r2SCAN meta-GGA predicts that CrWO4 (P-1) (remark: other calculations of this phase find no net moment) has a magnetic moment per formula unit of 3.0 μB.

r2SCAN+rVV10 predicts that Al2Te3 (P-3m1) has a magnetic moment per formula unit of 0.00 μB.

HSE03 predicts that Ba2FeO2F2 (I4/mmm) (remark: another spin order may be lower) has a magnetic moment per formula unit of 4.00 μB.

r2SCAN+rVV10 predicts that AsO2 (P21) has a magnetic moment per formula unit of 0.00 μB.

r2SCAN meta-GGA gives CuMn31N32 (I4/mmm) a magnetic moment per formula unit of 4.65 μB.

r2SCAN meta-GGA predicts that La2Rh4IrSb3 (P-4m2) has a magnetic moment per formula unit of 0.71 μB.

r2SCAN+rVV10 gives Mg2ZnS3 (Cc) a magnetic moment per formula unit of 0.00 μB.

HSEsol gives Mg8Hg8Zn16TeSe31 (Cm) a magnetic moment per formula unit of 0.00 μB.

r2SCAN meta-GGA gives PrPt3In5 (Amm2) (remark: 4f moments left out) a magnetic moment per formula unit of 0.00 μB.

r2SCAN meta-GGA predicts that Al7ZrTa16O48 (Fmmm) has a magnetic moment per formula unit of 1.00 μB.

r2SCAN meta-GGA predicts that TiTaB4 (P6/mmm) has a magnetic moment per formula unit of 0.00 μB.

r2SCAN+rVV10 gives KAgCl2 (P-3m1) a magnetic moment per formula unit of 0.00 μB.